Calculated properties

AgSbTe2 in P-421m, temperature: 300; Boltzmann equation in PET-MAD, on a structure that the potential relaxed and DFT didn't; Tr(κL)/3 at 300 K (BTE, ML interatomic potential): 0.84 W m⁻¹ K⁻¹; largest eigenvalue of the κl tensor at 300 K (MLIP + BTE): 1.04 W m⁻¹ K⁻¹; smallest principal value of the MLIP-based BTE lattice thermal conductivity tensor at 300 K: 0.44 W m⁻¹ K⁻¹; κph anisotropy ratio (max/min, 300 K, MLFF + BTE): 2.35; average isotopically pure lattice thermal conductivity at 300 K (BTE, machine-learning potential): 0.84 W m⁻¹ K⁻¹; MLIP-BTE average phonon linewidth normalized by frequency at 300 K: 6.07 %; vs expt.: AgSbTe2 (Fm-3m): thermal conductivity 0.6 W/(m K) (298 K)
TlAg2InO4 in P-3m1, no. 164, temperature: 300, grain: 50; Boltzmann equation in PET-MAD, on a structure that the potential relaxed and DFT didn't; Tr(κL)/3 at 300 K (BTE, ML interatomic potential): 7.06 W m⁻¹ K⁻¹; largest eigenvalue of the κl tensor at 300 K (MLIP + BTE): 7.25 W m⁻¹ K⁻¹; smallest principal value of the MLIP-based BTE lattice thermal conductivity tensor at 300 K: 6.96 W m⁻¹ K⁻¹; κph anisotropy ratio (max/min, 300 K, MLFF + BTE): 1.04; average isotopically pure lattice thermal conductivity at 300 K (BTE, machine-learning potential): 7.11 W m⁻¹ K⁻¹; MLIP-BTE average phonon linewidth normalized by frequency at 300 K: 2.79 %